{"formula": "Sc4BiSbTe2", "sg": "P2/m", "xc": "r²SCAN+rVV10", "N_5p(EF) of Te in states/(eV·Te atom)": 0.069}
{"formula": "Y2Al3", "sg": "Fdd2", "xc": "DFT-r2SCAN", "elastic constant C44 [GPa]": 49.8, "elastic constant C55 [GPa]": 51.3, "elastic constant C66 [GPa]": 44.0}
{"formula": "Na6Ca3P4S16", "sg": "R3m", "xc": "DFT-r2SCAN", "hull distance [meV/atom]": 0.0, "cohesive energy [eV/atom]": 3.73, "crystallographic density Dx [g/cm³]": 2.33}
{"formula": "AgCuVO4", "sg": "Pnma", "xc": "DFT-r2SCAN", "average on-site force constant of Ag [N/m]": 68, "average on-site force constant of Cu [N/m]": 174, "average on-site force constant of V [N/m]": 690, "average on-site force constant of O [N/m]": 218}
{"formula": "K4Ni3O6", "sg": "P1", "xc": "DFT-HSE06", "magnitude of the largest Ni magnetic moment within atomic spheres [μB]": 0.80, "magnitude of the largest O magnetic moment within atomic spheres [μB]": 0.14}
{"formula": "Rh5Cu2GaB2", "sg": "P4/mbm", "xc": "DFT-r2SCAN", "worst-axis resistivity scaling figure of merit ρ0 × λ [×10⁻¹⁶ Ω m²]": 24.0}
{"formula": "cubic ZrRu (100)/hexagonal Ru (0001), fit 2", "xc": "r²SCAN+rVV10", "work of separation W_sep [J m-2]": 4.61, "d_min (film–substrate) [Å]": 2.61, "work function of ZrRu minus that of Ru [eV]": -0.903}
{"formula": "Sc6Si2BiSe3", "sg": "C2/m", "xc": "DFT-r2SCAN", "theoretical bandgap [eV]": 0.00}